Simulation summary

Q: What does DFT (r2SCAN) give for Ca2TiIrO6 in P21/c?
A: The absolute value of the nuclear quadrupole coupling constant of titanium is 4.12 MHz and the highest nuclear quadrupole resonance frequency of titanium is 0.839 MHz.

Q: What does r2SCAN+rVV10 give for BaLa2CuS4 in Cmcm?
A: The absolute value of the nuclear quadrupole coupling constant of lanthanum is 16.0 MHz, the highest nuclear quadrupole resonance frequency of lanthanum is 3.43 MHz, the EFG tensor eigenvalue V_zz for Cu is -0.59 ×10²¹ V/m², the Cu-site field-gradient asymmetry parameter is 0.79, the absolute value of the nuclear quadrupole coupling constant of copper is 3.16 MHz and the highest nuclear quadrupole resonance frequency of copper is 1.74 MHz.

Task: estimate the DFT (r2SCAN) result for ZrRh5As in P4/mmm.
Answer: absolute value of the nuclear quadrupole coupling constant of arsenic 36.3 MHz and highest nuclear quadrupole resonance frequency of arsenic 18.2 MHz

Task: estimate the r2SCAN+rVV10 result for Ga2GeSb in I-42d.
Answer: absolute value of the nuclear quadrupole coupling constant of germanium 3.07 MHz, highest nuclear quadrupole resonance frequency of germanium 0.512 MHz, EFG tensor eigenvalue V_zz for Sb 0.14 ×10²¹ V/m², Sb-site field-gradient asymmetry parameter 0.00, absolute value of the nuclear quadrupole coupling constant of antimony 1.86 MHz and highest nuclear quadrupole resonance frequency of antimony 0.559 MHz

Q: What does DFT (r2SCAN) give for NaVSe2F2 in P21?
A: The absolute value of the nuclear quadrupole coupling constant of vanadium is 2.95 MHz and the highest nuclear quadrupole resonance frequency of vanadium is 0.582 MHz.

Task: estimate the DFT (r2SCAN) result for ScCoIn in Cmcm.
Answer: absolute value of the nuclear quadrupole coupling constant of cobalt 24.5 MHz, highest nuclear quadrupole resonance frequency of cobalt 5.25 MHz, EFG tensor eigenvalue V_zz for In -9.33 ×10²¹ V/m², In-site field-gradient asymmetry parameter 0.38, absolute value of the nuclear quadrupole coupling constant of indium 174 MHz and highest nuclear quadrupole resonance frequency of indium 28.7 MHz

Task: estimate the DFT (r2SCAN) result for MoCr2Ir5 in Fmm2.
Answer: absolute value of the nuclear quadrupole coupling constant of chromium 3.43 MHz and highest nuclear quadrupole resonance frequency of chromium 1.94 MHz

Task: estimate the DFT (r2SCAN) result for Hf2ZnC in R-3m.
Answer: absolute value of the nuclear quadrupole coupling constant of zinc 27.6 MHz, highest nuclear quadrupole resonance frequency of zinc 8.29 MHz, EFG tensor eigenvalue V_zz for C 0.18 ×10²¹ V/m² and C-site field-gradient asymmetry parameter 0.00